| formula | space group | system | theory | remark | result |
|---|---|---|---|---|---|
| intermetallic SrCo3Ga2 | P6/mmm, hexagonal | - | r2SCAN | - | field gradient Vzz (Sr) 1.67 ×10²¹ V/m²; field gradient's asymmetry (Sr) 0.00; quadrupole coupling size (Sr) 12.3 MHz; highest NQR line (Sr) 2.05 MHz; field gradient Vzz (Co) 3.87 ×10²¹ V/m²; field gradient's asymmetry (Co) 0.39 |
| HoTmO2(OH)2 | Pm, monoclinic | - | r2SCAN | - | nearest neighbours (O–H) 0.96 Å; nearest neighbours (Tm–O) 2.22 Å; nearest neighbours (Ho–O) 2.24 Å |
| zinc tantalum nitride (ZnTa2N4) | Fd-3m, cubic | neutral V_Ta, pure-element reservoirs, 28-atom supercell | vdW-DF-cx | doubtful: it includes the strain energy of another functional's geometry | formation energy 11.06 eV |
| CaNi(AsO4)(OH) | P212121 | - | HSE06 | - | calculated band gap 4.26 eV |
| Na2CoGeO4 | Pmn21 | at 600 K | r2SCAN+U | - | median speed (heat carriers along the worst direction) 2.2 km/s; median lifetime (heat carriers along the worst direction) 7.6 ps |
| intermetallic FeNi | C2/m, monoclinic | - | r2SCAN + spin-orbit coupling | - | orbital moments (spins along b, Ni) 0.045 μB |
| barium gallium antimonide (Ba3Ga2Sb4) | C2/m, monoclinic | - | r2SCAN+rVV10 | - | calculated band gap with spin-orbit coupling 0.00 eV |
| Hg2Zn2O2(SO4)2·H2O | Pbcm, orthorhombic | - | r2SCAN | - | energy above hull 0.0 meV/atom; cohesive energy 3.69 eV/atom; density 5.74 g/cm³; formation energy with spin-orbit coupling -1.284 eV/atom |
| MgO | Fm-3m | Hf substituting for Mg, 1 in 27 | r2SCAN+D3(BJ)-ATM | - | substitution energy 5.07 eV |
| barium scandium oxide (Ba5Sc6O14) | Cmc21, orthorhombic | - | r2SCAN | - | largest Pockels coefficient 2.09 pm/V; largest n3r 13.2 pm/V; largest n3r over the permittivity along the field 0.96 pm/V |
| intermetallic Sr8AgBi5 | I-4, tetragonal | - | r2SCAN+rVV10 | - | electron mass (in the ab plane) 2.0 m_e; electron mass (along c) 3.0 m_e |
| strontium silver germanide (Sr3Ag2Ge3) | Cmcm, orthorhombic | - | r2SCAN | - | electrons per atom (filled shells, Ag 4d) 9.8; band centre from the Fermi level (filled shells, Ag 4d) -4.97 eV; electrons per atom (filled shells, Ge 4s) 1.6; band centre from the Fermi level (filled shells, Ge 4s) -8.09 eV; electrons per atom (filled shells, Ge 4p) 3.7; band centre from the Fermi level (filled shells, Ge 4p) -1.79 eV |
| barium calcium tungsten nitride (Ba2CaWN4) | Fddd, orthorhombic | free holes | HSE06 + spin-orbit coupling | - | highest power factor over relaxation time (300 K) 9.4 ×10¹⁰ W/(m K² s); highest power factor over relaxation time (600 K) 18 ×10¹⁰ W/(m K² s); highest power factor over relaxation time (900 K) 21 ×10¹⁰ W/(m K² s) |
| strontium gallium telluride (SrGa2Te4) | I4/m, tetragonal | - | r2SCAN+rVV10 | - | electrons per atom (filled shells, Ga 4s) 1.1; band centre from the valence band top (filled shells, Ga 4s) -6.59 eV; electrons per atom (filled shells, Ga 4p) 1.9; electrons per atom (filled shells, Te 5s) 1.8; band centre from the valence band top (filled shells, Te 5s) -10.43 eV; electrons per atom (filled shells, Te 5p) 4.5 |
| intermetallic NiPt4(1 0 1) slab | I4/m, tetragonal | top layer Pt, then Pt and Pt | r2SCAN | - | work function 5.48 eV |
| intermetallic Pt3Pd | Pm-3m, cubic | cell parameters taken from Pt3Ag | optB86b-vdW | - | lowest optical phonon at the zone centre (negative if imaginary) 114.6 cm⁻¹ |
| intermetallic ZrCuAl2 | R-3m, rhombohedral | - | r2SCAN | - | colour CIELAB (L*) 78; colour CIELAB (a*) 0.00; colour CIELAB (b*) 0.00; colour CIELAB (C*) 0.00 |
| Sc2AsTe | P63/mmc | - | r2SCAN | - | calculated band gap with spin-orbit coupling 0.00 eV |
| lutetium gold telluride (Lu5Au2Te2) | Cmce, orthorhombic | - | r2SCAN+rVV10 | - | electrons per atom (filled shells, Lu 5d) 2.2; band centre from the Fermi level (filled shells, Lu 5d) -2.60 eV; electrons per atom (filled shells, Lu 4f) 14; band centre from the Fermi level (filled shells, Lu 4f) -5.41 eV; electrons per atom (filled shells, Au 5d) 9.4; band centre from the Fermi level (filled shells, Au 5d) -5.34 eV |
| intermetallic TiRhCu2 | I4/mmm, tetragonal | - | r2SCAN+rVV10 | - | density 8.99 g/cm³; energy above competing phases -11 meV/atom; cohesive energy 5.16 eV/atom; states at Fermi level 0.43 per eV per atom |
| calcium copper arsenide (CaCu2As2) | P-3m1, trigonal | cell parameters taken from CaMn2As2 | PBEsol | - | density of states within about 0.2 eV of the Fermi level 0.559 states/eV per atom |
| ZnIn2Se3S | P1 | - | r2SCAN+rVV10 | without LO-TO splitting | highest zone-center phonon frequency 306 cm-1 |
| scandium gallium silicide (Sc2GaSi2) | P4/mbm, tetragonal | - | r2SCAN | - | nearest neighbours (Si–Si) 2.32 Å; nearest neighbours (Ga–Si) 2.61 Å; nearest neighbours (Sc–Si) 2.72 Å |
| intermetallic Y3IrAu2 | P4/mmm, tetragonal | - | r2SCAN | - | interband ε2 (3 eV) 8.7; interband ε2 (5 eV) 8.9 |